Calculated properties

Crystal, Space group, System, Theory, Remark, Result
TiGeO₄, No. 65, "Ti vacancy, under the most favorable growth conditions for the defect", r2SCAN with HSE06 band edges, -, formation energy E_f of the defect with charge 0 for a Fermi level at the top of the valence band 7.03 eV; formation energy E_f of the defect with charge -1 for a Fermi level at the top of the valence band 8.46 eV; formation energy E_f of the defect with charge -4 for a Fermi level at the top of the valence band 11.74 eV
skutterudite CoAs3, Im-3, "Ge on As's site, in the growth that favours it most", r2SCAN with HSE06 band edges, -, formation energy E_f of the defect with charge 0 for a Fermi level at the top of the valence band -0.10 eV; formation energy E_f of the defect with charge -1 for a Fermi level at the top of the valence band -0.10 eV
spinel zinc indate, -, "substitutional Mn on the Zn site, under the most favorable growth conditions for the defect", r2SCAN with HSE06 band edges, "further charges may be stable; Its formation energy is below zero at every Fermi level, so either the crystal takes up this defect in bulk, or a competing phase that would limit it isn't listed", formation energy E_f of the defect with charge +5 for a Fermi level at the top of the valence band -3.07 eV; formation energy E_f of the defect with charge +3 for a Fermi level at the top of the valence band -4.02 eV; formation energy E_f of the defect with charge +2 for a Fermi level at the top of the valence band -3.04 eV; formation energy E_f of the defect with charge +1 for a Fermi level at the top of the valence band -1.86 eV
ZnSn₂O₅, No. 63, "native O interstitial, under the most favorable growth conditions for the defect", r2SCAN with HSE06 band edges, -, formation energy E_f of the defect with charge +2 for a Fermi level at the top of the valence band 1.30 eV; formation energy E_f of the defect with charge +1 for a Fermi level at the top of the valence band 1.74 eV; formation energy E_f of the defect with charge 0 for a Fermi level at the top of the valence band 2.57 eV; formation energy E_f of the defect with charge -1 for a Fermi level at the top of the valence band 4.89 eV; formation energy E_f of the defect with charge -2 for a Fermi level at the top of the valence band 6.25 eV
K₂UO₄ (potassium uranate), No. 139, "substitutional Ba on the K site, under the most favorable growth conditions for the defect", r2SCAN with HSE06 band edges, further charges may be stable, formation energy E_f of the defect with charge +1 for a Fermi level at the top of the valence band -2.63 eV
Hg₂CdZnS₄, No. 121, "H at an interstitial site, under the most favorable growth conditions for the defect", r2SCAN with HSE06 band edges, -, formation energy E_f of the defect with charge +1 for a Fermi level at the top of the valence band 0.07 eV; formation energy E_f of the defect with charge 0 for a Fermi level at the top of the valence band 1.43 eV
monoclinic GaAlO₃, No. 12, "substitutional Cr on the Ga site, under the most favorable growth conditions for the defect", r2SCAN with HSE06 band edges, -, formation energy E_f of the defect with charge +3 for a Fermi level at the top of the valence band -2.42 eV; formation energy E_f of the defect with charge +2 for a Fermi level at the top of the valence band -2.25 eV; formation energy E_f of the defect with charge +1 for a Fermi level at the top of the valence band -1.25 eV; formation energy E_f of the defect with charge 0 for a Fermi level at the top of the valence band 1.59 eV; formation energy E_f of the defect with charge -1 for a Fermi level at the top of the valence band 6.18 eV
Sr₂CaBN₃, No. 123, "substitutional Nd on the Ca site, under the most favorable growth conditions for the defect", r2SCAN with HSE06 band edges, -, formation energy E_f of the defect with charge +1 for a Fermi level at the top of the valence band -0.93 eV; formation energy E_f of the defect with charge 0 for a Fermi level at the top of the valence band 0.77 eV
In(SeO₃)(OH), No. 2, "substitutional Sn on the In site, Wyckoff 2i, x = 0.31, y = 0.69, z = 0.49, growth conditions giving the defect its lowest formation energy", r2SCAN with HSE06 band edges, further charges may be stable, formation energy E_f of the defect with charge +1 for a Fermi level at the top of the valence band -1.99 eV
kesterite Cu2ZnSnSe4, I-4, "F on Se's site, in the growth that favours it most", r2SCAN with HSE06 band edges, -, formation energy E_f of the defect with charge -1 for a Fermi level at the top of the valence band 2.06 eV
Li4Ca2MgSi2N6, C2/m, "P on Si's site, in the growth that favours it most", r2SCAN with HSE06 band edges, further charges may be stable, formation energy E_f of the defect with charge +1 for a Fermi level at the top of the valence band -1.68 eV; formation energy E_f of the defect with charge -1 for a Fermi level at the top of the valence band 5.42 eV
2H-aluminum nitride, -, "substitutional Ce on the Al site, under the most favorable growth conditions for the defect", r2SCAN with HSE06 band edges, -, formation energy E_f of the defect with charge +1 for a Fermi level at the top of the valence band 0.23 eV; formation energy E_f of the defect with charge 0 for a Fermi level at the top of the valence band 3.19 eV; formation energy E_f of the defect with charge -1 for a Fermi level at the top of the valence band 8.68 eV; formation energy E_f of the defect with charge -2 for a Fermi level at the top of the valence band 14.84 eV
defect chalcopyrite zinc aluminum telluride, -, "Al vacancy, 2b lattice site, (x, y, z) = (0, 0, 0.5), growth limit where this defect forms most easily", r2SCAN+rVV10 with HSE06 band edges, further charges may be stable, formation energy E_f of the defect with charge -3 for a Fermi level at the top of the valence band 5.52 eV
LaPdSbO₆, No. 149, "substitutional Zr on the La site, in equilibrium with the host's decomposition products", r2SCAN with HSE06 band edges, further charges may be stable, formation energy E_f of the defect with charge 0 for a Fermi level at the top of the valence band 2.36 eV
Cu₂HgGeTe₂Se₂, No. 5, "substitutional Er on the Hg site, under the most favorable growth conditions for the defect", r2SCAN+rVV10 with HSE06 band edges, -, formation energy E_f of the defect with charge +1 for a Fermi level at the top of the valence band 1.48 eV; formation energy E_f of the defect with charge 0 for a Fermi level at the top of the valence band 1.90 eV
BaSi₇N₁₀, No. 7, "substitutional K on the Ba site, under the most favorable growth conditions for the defect", r2SCAN with HSE06 band edges, further charges may be stable, formation energy E_f of the defect with charge 0 for a Fermi level at the top of the valence band 1.71 eV; formation energy E_f of the defect with charge -1 for a Fermi level at the top of the valence band 2.75 eV
CaZn₂Sb₂, No. 164, "Sb vacancy, under the most favorable growth conditions for the defect", r2SCAN+rVV10 with HSE06 band edges, further charges may be stable, formation energy E_f of the defect with charge +1 for a Fermi level at the top of the valence band 2.12 eV; formation energy E_f of the defect with charge -1 for a Fermi level at the top of the valence band 2.22 eV; formation energy E_f of the defect with charge -2 for a Fermi level at the top of the valence band 2.53 eV; formation energy E_f of the defect with charge -3 for a Fermi level at the top of the valence band 2.99 eV
KC₃O₄N₃, No. 12, "substitutional Cl on the O site, chemical potentials from equilibrium with the compound's decomposition products, position 8j, (x, y, z) = (0.19, 0.25, 0.69)", r2SCAN with HSE06 band edges, further charges may be stable, formation energy E_f of the defect with charge +1 for a Fermi level at the top of the valence band 0.77 eV; formation energy E_f of the defect with charge -1 for a Fermi level at the top of the valence band 2.72 eV
La4Zr3O12, P1, "Nd on La's site, site 1a at 0.56 0.09 0.26, in the growth that favours it most", r2SCAN with HSE06 band edges, further charges may be stable, formation energy E_f of the defect with charge 0 for a Fermi level at the top of the valence band -0.05 eV
Sr₂Zn₂O₂SeS, No. 156, "substitutional F on the O site, Wyckoff 1c, x = 2/3, y = 1/3, z = 0.94, under growth conditions that most favour this defect", r2SCAN with HSE06 band edges, further charges may be stable, formation energy E_f of the defect with charge +1 for a Fermi level at the top of the valence band -1.21 eV; formation energy E_f of the defect with charge -1 for a Fermi level at the top of the valence band 4.63 eV
BiIn₂Se₄, No. 126, "substitutional N on the Se site, under the most favorable growth conditions for the defect", r2SCAN+rVV10 with HSE06 band edges, further charges may be stable, formation energy E_f of the defect with charge +1 for a Fermi level at the top of the valence band 2.74 eV; formation energy E_f of the defect with charge -1 for a Fermi level at the top of the valence band 3.86 eV
Sr₄Zr₃TiO₁₂, No. 2, "substitutional F on the O site, Wyckoff 2i, x = 0.44, y = 0.49, z = 0.26, growth conditions giving the defect its lowest formation energy", r2SCAN with HSE06 band edges, further charges may be stable, formation energy E_f of the defect with charge +1 for a Fermi level at the top of the valence band -3.78 eV
InSbS, C2/m, "S vacancy, in the growth that favours it most", r2SCAN+rVV10 with HSE06 band edges, -, formation energy E_f of the defect with charge +2 for a Fermi level at the top of the valence band 1.69 eV; formation energy E_f of the defect with charge 0 for a Fermi level at the top of the valence band 1.55 eV; formation energy E_f of the defect with charge -1 for a Fermi level at the top of the valence band 2.68 eV; formation energy E_f of the defect with charge -2 for a Fermi level at the top of the valence band 3.83 eV
K4(H2P2O7)2·H2O, C2/c, "Na on K's site, site 8f at 0.22 0.41 0.37, in the growth that favours it most", r2SCAN with HSE06 band edges, -, formation energy E_f of the defect with charge 0 for a Fermi level at the top of the valence band 0.10 eV
La2ZnTiO6, P21/c, "La vacancy, in the growth that favours it most", r2SCAN with HSE06 band edges, further charges may be stable, formation energy E_f of the defect with charge +3 for a Fermi level at the top of the valence band 3.36 eV; formation energy E_f of the defect with charge +2 for a Fermi level at the top of the valence band 3.15 eV; formation energy E_f of the defect with charge +1 for a Fermi level at the top of the valence band 4.03 eV; formation energy E_f of the defect with charge 0 for a Fermi level at the top of the valence band 5.11 eV; formation energy E_f of the defect with charge -1 for a Fermi level at the top of the valence band 6.18 eV; formation energy E_f of the defect with charge -3 for a Fermi level at the top of the valence band 7.66 eV
cubic scandium oxide, -, "substitutional Mg on the Sc site, 24d site (0.29, 0, 0.25), growth conditions most favorable to the defect", r2SCAN with HSE06 band edges, -, formation energy E_f of the defect with charge +1 for a Fermi level at the top of the valence band 1.04 eV; formation energy E_f of the defect with charge 0 for a Fermi level at the top of the valence band 1.75 eV; formation energy E_f of the defect with charge -1 for a Fermi level at the top of the valence band 2.82 eV
Sc4SeS5, C2/m, "Nd on Sc's site, site 4i at 0.18 0 0.12, in the growth that favours it most", r2SCAN with HSE06 band edges, further charges may be stable, formation energy E_f of the defect with charge 0 for a Fermi level at the top of the valence band 0.60 eV
MgHgCd2Se4, I-42m, "Se vacancy, in the growth that favours it most", r2SCAN+rVV10 with HSE06 band edges, further charges may be stable, formation energy E_f of the defect with charge +2 for a Fermi level at the top of the valence band 0.28 eV; formation energy E_f of the defect with charge 0 for a Fermi level at the top of the valence band 1.92 eV
Cs₂SO₄ (cesium sulfate), No. 62, "substitutional N on the O site, Wyckoff 4c, x = 0.2, y = 0.25, z = 0.45, in the chemical potential limit that most favors the defect", r2SCAN with HSE06 band edges, -, formation energy E_f of the defect with charge +1 for a Fermi level at the top of the valence band 1.92 eV; formation energy E_f of the defect with charge 0 for a Fermi level at the top of the valence band 3.22 eV; formation energy E_f of the defect with charge -1 for a Fermi level at the top of the valence band 6.47 eV
RbCu₂VS₄, No. 40, "Cu antisite on the vanadium site, under the most favorable growth conditions for the defect", r2SCAN with HSE06 band edges, -, formation energy E_f of the defect with charge -2 for a Fermi level at the top of the valence band 4.07 eV; formation energy E_f of the defect with charge -3 for a Fermi level at the top of the valence band 6.41 eV; formation energy E_f of the defect with charge -4 for a Fermi level at the top of the valence band 9.11 eV
Al₂BiSb, No. 122, "Bi antisite on the Al site, under the most favorable growth conditions for the defect", r2SCAN+rVV10 with HSE06 band edges, further charges may be stable, formation energy E_f of the defect with charge +1 for a Fermi level at the top of the valence band 0.96 eV; formation energy E_f of the defect with charge 0 for a Fermi level at the top of the valence band 1.47 eV; formation energy E_f of the defect with charge -1 for a Fermi level at the top of the valence band 2.90 eV; formation energy E_f of the defect with charge -2 for a Fermi level at the top of the valence band 4.20 eV; formation energy E_f of the defect with charge -3 for a Fermi level at the top of the valence band 6.05 eV
RbSn₂(PO₄)₃, No. 148, "Sn vacancy, Wyckoff 6c, x = 0, y = 0, z = 0.34, in the chemical potential limit that most favors the defect", r2SCAN with HSE06 band edges, -, formation energy E_f of the defect with charge +1 for a Fermi level at the top of the valence band 6.75 eV; formation energy E_f of the defect with charge 0 for a Fermi level at the top of the valence band 8.60 eV; formation energy E_f of the defect with charge -2 for a Fermi level at the top of the valence band 13.98 eV; formation energy E_f of the defect with charge -3 for a Fermi level at the top of the valence band 16.29 eV; formation energy E_f of the defect with charge -4 for a Fermi level at the top of the valence band 20.79 eV